First-principles data

According to r2SCAN, Cu3AgBr4 (space group Pm-3m) has an energy of formation of -0.31 eV per atom.

According to r2SCAN, tetragonal LuUO4 (space group I41/amd) has an energy of formation of -3.72 eV per atom.

According to r²SCAN+rVV10, orthorhombic La3BiO4Cl4 (space group Amm2) has an energy of formation of -3.07 eV per atom.

According to r²SCAN+U, monoclinic calcium magnesium oxide (CaMgO2) (space group P21/m) (spin-restricted) has an energy of formation of -3.08 eV per atom.

At the r2SCAN level, cubic hafnium dodecaboride (HfB12) (space group Fm-3m) shows an energy of formation of -0.20 eV per atom.

At the PBE level, orthorhombic Cs3TlSn4 (space group Cmcm) shows an energy of formation of -0.25 eV per atom.

At the r2SCAN level, Nb5Cu4Si4 (space group I4/m) shows an energy of formation of -0.54 eV per atom.

According to r2SCAN, orthorhombic Sr2PdTl (space group Amm2) has an energy of formation of -0.51 eV per atom.